{"compound": "orthorhombic Y2Ni2In(010) surface", "space_group": "Cmmm, no. 65", "method": "RPBE", "remark": "on the Y side of (010), next to Ni and Y", "activation barrier E_a for dissociating gaseous N2 on the surface, calculated with the RPBE functional [eV]": 0.46, "RPBE energy barrier for N2 dissociation from the molecularly adsorbed state [eV]": 1.25, "N2 dissociation TS energy (RPBE) [eV]": 0.46, "dissociative chemisorption energy of N2 with fragments on neighbouring sites at the RPBE level [eV]": -1.46}
{"compound": "cubic Ca3PbN(100) surface", "space_group": "Pm-3m, no. 221", "method": "RPBE", "remark": "on the Ca2N side of (100), next to Ca and N", "activation barrier E_a for dissociating gaseous N2 on the surface, calculated with the RPBE functional [eV]": 1.96, "N2 dissociation TS energy (RPBE) [eV]": 1.959}